Computed values

Compound, Space group, Case, Functional, Result
TaCrW2C3, R3m, -, PBEsol+DMFT, electronic specific heat coefficient Cel/T 11.235 mJ/(mol K²)
Y3Ni3Cu, Cmcm, -, r²SCAN, hull distance 2 meV/atom; E_coh 4.66 eV atom⁻¹; D(EF) 0.62 per eV per atom; unrenormalized Sommerfeld coefficient γ0 10.15 mJ/(mol K²); ρ_calc 6.52 g cm⁻³
Sr7Ge3N2, Cmmm, -, r²SCAN, hull distance 55 meV/atom; E_coh 3.47 eV atom⁻¹; D(EF) 0.21 per eV per atom; unrenormalized Sommerfeld coefficient γ0 6.0 mJ/(mol K²); ρ_calc 4.38 g cm⁻³
HfTaSe4, P2/m, -, r2SCAN+rVV10, hull distance 52 meV/atom; E_coh 5.50 eV atom⁻¹; D(EF) 0.34 per eV per atom; unrenormalized Sommerfeld coefficient γ0 4.80 mJ/(mol K²); ρ_calc 7.77 g cm⁻³; formation energy E_f calculated with spin–orbit coupling (SOC) -1.188 eV atom⁻¹
Gd3InN, Pm-3m, -, r²SCAN, hull distance 0.0 meV/atom; E_coh 4.93 eV atom⁻¹; D(EF) 0.31 per eV per atom; unrenormalized Sommerfeld coefficient γ0 3.65 mJ/(mol K²); ρ_calc 8.60 g cm⁻³
AgBi2Se3Cl, P21/m, -, r2SCAN+rVV10, isochoric molar heat capacity at 50 K 91.7 J/(mol K); isochoric molar heat capacity at 100 K 142.1 J/(mol K); isochoric molar heat capacity at 200 K 165.2 J/(mol K); isochoric molar heat capacity at 298 K 170.1 J/(mol K); isochoric molar heat capacity at 600 K 173.6 J/(mol K); isochoric molar heat capacity at 1000 K 174.3 J/(mol K)
PbGeSi2O8, Immm, -, PET-OMAD-S (machine-learned potential), wavenumber of the lowest-lying optical phonon at the Brillouin zone centre (negative if imaginary) 92.73 cm-1; isotropically averaged linear thermal expansion coefficient (TEC) at room temperature 6.803 ppm/°C; average Grüneisen parameter at room temperature 1.514; heat capacity at constant pressure (300 K) 208.4 J/(mol K); S(298.15 K) 176.9 J/(mol K)
Y6Fe2Cu, Immm, -, r²SCAN, hull distance 100 meV/atom; E_coh 4.17 eV atom⁻¹; D(EF) 0.99 per eV per atom; unrenormalized Sommerfeld coefficient γ0 20.97 mJ/(mol K²); ρ_calc 5.22 g cm⁻³
Y2TiAl3, R-3m, -, r²SCAN, hull distance 0.0 meV/atom; E_coh 4.44 eV atom⁻¹; D(EF) 0.30 per eV per atom; unrenormalized Sommerfeld coefficient γ0 4.26 mJ/(mol K²); ρ_calc 4.05 g cm⁻³
InB5O8(OH)2, C2, -, r²SCAN, isochoric molar heat capacity at 50 K 14 J/(mol K); isochoric molar heat capacity at 100 K 54 J/(mol K); isochoric molar heat capacity at 200 K 135 J/(mol K); isochoric molar heat capacity at 298 K 209 J/(mol K); isochoric molar heat capacity at 600 K 340 J/(mol K); isochoric molar heat capacity at 1000 K 400 J/(mol K)
Cs2Ag2TiS4, P42/mcm, -, r2SCAN+rVV10, isochoric molar heat capacity at 50 K 92.7 J/(mol K); isochoric molar heat capacity at 100 K 146.7 J/(mol K); isochoric molar heat capacity at 200 K 192.6 J/(mol K); isochoric molar heat capacity at 298 K 207.9 J/(mol K); isochoric molar heat capacity at 600 K 220.5 J/(mol K); isochoric molar heat capacity at 1000 K 223.2 J/(mol K)
Ir2NiO6(1 0 0), P42/mnm, 8.9 Å film, PBEsol+DMFT, electronic specific heat coefficient Cel/T 38.592 mJ/(mol K²)